First-principles data

Within DFT-r2SCAN, Y2C3N6 (C2/m) (-1.2% equibiaxial strain in (001)) is found to have a volume of 12.5 Å³/atom.
Within DFT-r2SCAN, Sr7Sn2Bi2 (R-3m) is found to have a bulk modulus of 27 GPa.
Within MS0, SrCuGe (P63/mmc) is found to have a volume of 23.3 Å³/atom.
BaCoNiP2 (I-4m2) was studied in SevenNet-0 (machine-learned potential), where its energy of formation equals -0.85 eV/atom.
Within DFT-r2SCAN, La3Rh7Sn2 (R-3m) is found to have a mean Bader basin volume (La) of 20.9 Å³, a mean Bader basin volume (Rh) of 19.3 Å³ and a mean Bader basin volume (Sn) of 17.3 Å³.
Within a learned potential, on a structure that the potential relaxed and DFT didn't, Lu4C3 (I-43d) is found to have a volume by a learned potential, on a structure that it relaxed and DFT didn't of 15.59 Å³ per atom, a formation energy by a learned potential, on a structure that it relaxed and DFT didn't of -0.537 eV per atom and an energy above rivals by a learned potential, on a structure that it relaxed and DFT didn't of -27 meV per atom.
Within PET-OMat-S+D3(BJ) (machine-learned potential), LuAl2N3 (Imm2) (remark: without LO-TO splitting) is found to have a top optical phonon of 704 cm-1.
Neutral antisite Al on the La sublattice in La2Pd4AuAl3 (P-4m2) (40 atoms per supercell) was studied in MS-B86bl, where its density of states within about 0.4 eV of the Fermi level equals 0.565 states/eV per atom.
V7Se12 (C2/m) was studied in r²SCAN+rVV10, where its calculated layer band gap equals 0.00 eV.
Within DFT-r2SCAN, Y6Ga2N (Fm-3m) is found to have a shear modulus of 44 GPa and a Young's modulus of 107 GPa.
AuGeS (Amm2) was studied in DFT-r2SCAN, where its quadrupole coupling size (S) equals 12.4 MHz and its highest NQR line (S) equals 6.42 MHz.
Within DFT-r2SCAN, CaAgZn (Pnma) is found to have a nearest neighbours (Ag–Zn) of 2.66 Å and a nearest neighbours (Ca–Ag) of 3.15 Å.
Rb2MoOCl5 (I4mm) was studied in r²SCAN+U+rVV10, where its electron density of states mass equals 5.7 m_e, its effective density of conduction states at 300 K equals 3.5e+20 per cm³, its distance to the next conduction band of its spin equals 0.02 eV, its hole mass equals 4.1 m_e, its hole density of states mass equals 6.3 m_e and its effective density of valence states at 300 K equals 4e+20 per cm³.
Within r²SCAN+rVV10, I4/mmm In(001) on Fm-3m GeTe(100) (remark: this method failed a lab check: work of separation) is found to have a work of separation of 0.63 J/m².
LiAlSi (F-43m) was studied in DFT-r2SCAN, where its electron density of states mass equals 0.65 m_e, its effective density of conduction states at 300 K equals 1.3e+19 per cm³, its distance to the next conduction band equals 0.80 eV, its hole mass equals 0.25 m_e, its hole density of states mass equals 1.1 m_e and its effective density of valence states at 300 K equals 2.9e+19 per cm³.
PdCd (Pm-3m) was studied in TM, where its density of states within about 0.2 eV of the Fermi level equals 0.407 states/eV per atom.
LiTi3Se6 (P-3m1) was studied in r²SCAN+rVV10, where its field gradient Vzz (Li) equals -0.03 ×10²¹ V/m².
Ag3TeSe3Br (R3m) was studied in r²SCAN+rVV10, where its hole mass (in the ab plane) equals 0.95 m_e and its hole mass (along c) equals 0.81 m_e.
Within r²SCAN+rVV10, Ba2Pd5Sb4 (Fmmm) is found to have a states at the Fermi level of 0.35 per eV per atom.
Within rev-vdW-DF2, CsAlS2 (C2/c) (+1.6% uniaxial strain along [010]) is found to have a volume of 31.0 Å³/atom.
Within DFT-HSE06, KGe2V3O9 (P63/mmc) is found to have a calculated least direct gap of 3.05 eV.
Within DFT-r2SCAN, MgMnFe2C (P4/mmm) is found to have a resistivity times mean free path along worst axis of 32.1 ×10⁻¹⁶ Ω m².
Within SG4, Ba2ScO3F (P4/nmm) is found to have a volume of 16.4 Å³/atom.
LaRu2Al2B (P4/mmm) was studied in DFT-r2SCAN, where its highest phonon energy equals 84 meV.